DFT results

[HSE06 hybrid DFT] ε-bismuth(III) oxide: calculated band gap = 3.3 eV; vs experiment: Bi2O3 (P21/c): band gap 2.8 eV (approximate)
[r2SCAN meta-GGA] ZrLaN2 (R-3m): calculated band gap = 0.0 eV